Calculations on K2PdSe2 (space group Immm) with r²SCAN+SOC (remark: The undoped crystal's own electrons and holes change the coefficient by 10 μV/K or more up to 10¹⁹ per cm³ at 900 K, and the second set's often at heavier doping and lower temperature too. Those values, of which some even have their sign reversed, hang on the gap, and on giving electrons and holes the same relaxation time. r2SCAN usually makes a gap too narrow. HSE06 gives these bands a gap of 1.62 eV) yield an intrinsic conductivity normalised by the relaxation time τ at 600 K of 0.0011 ×10¹⁸ per Ω m s and an intrinsic conductivity normalised by the relaxation time τ at 900 K of 0.057 ×10¹⁸ per Ω m s.

With r²SCAN+SOC, we obtain for chalcopyrite CuGaSe2 (space group I-42d) (remark: The undoped crystal's own electrons and holes change the coefficient by 10 μV/K or more up to 10¹⁸ per cm³ at 600 K and up to 10¹⁹ at 900 K, and the second set's often at heavier doping and lower temperature too. Those values, of which some even have their sign reversed, hang on the gap, and on giving electrons and holes the same relaxation time. r2SCAN usually makes a gap too narrow. HSE06 gives these bands a gap of 1.30 eV) a σ_a/τ (undoped, 300 K) of 2.8e-05 ×10¹⁸ per Ω m s, a σ_a/τ (undoped, 600 K) of 0.018 ×10¹⁸ per Ω m s, a σ_a/τ (undoped, 900 K) of 0.21 ×10¹⁸ per Ω m s, an intrinsic σ/τ along c at 300 K of 3.3e-05 ×10¹⁸ per Ω m s, an intrinsic σ/τ along c at 600 K of 0.020 ×10¹⁸ per Ω m s and an intrinsic σ/τ along c at 900 K of 0.22 ×10¹⁸ per Ω m s.

With r²SCAN+SOC, we obtain for LaAsS (space group Pnma) (remark: The undoped crystal's own electrons and holes change the coefficient by 10 μV/K or more up to 10¹⁸ per cm³ at 300 K, up to 10¹⁹ at 600 K and up to 10²⁰ at 900 K, and the second set's often at heavier doping and lower temperature too. Those values, of which some even have their sign reversed, hang on the gap, and on giving electrons and holes the same relaxation time. r2SCAN usually makes a gap too narrow. HSE06 gives these bands a gap of 0.10 eV) an intrinsic σ/τ along c at 300 K of 0.81 ×10¹⁸ per Ω m s, an intrinsic σ/τ along c at 600 K of 3.6 ×10¹⁸ per Ω m s and an intrinsic σ/τ along c at 900 K of 6.8 ×10¹⁸ per Ω m s.

Calculations on HfS3 (space group P2_1/m) with r²SCAN+SOC yield a relaxation-time-normalized electrical conductivity of the undoped crystal along its most conductive axis at 900 K of 0.0042 ×10¹⁸ per Ω m s, a second-highest principal conductivity over scattering time at 900 K without doping of 0.0014 ×10¹⁸ per Ω m s and a relaxation-time-normalized conductivity at 900 K (undoped, third-highest principal value) of 0.00016 ×10¹⁸ per Ω m s.

With HSE06+SOC, we obtain for Tl2Te3 (space group C2/c) an intrinsic conductivity normalised by the relaxation time τ at 600 K of 0.0099 ×10¹⁸ per Ω m s and an intrinsic conductivity normalised by the relaxation time τ at 900 K of 0.19 ×10¹⁸ per Ω m s.

Calculations on WMo2Te2Se4 (space group P3m1) with HSE06+SOC yield a σ_a/τ (undoped, 600 K) of 0.014 ×10¹⁸ per Ω m s and a σ_a/τ (undoped, 900 K) of 0.18 ×10¹⁸ per Ω m s.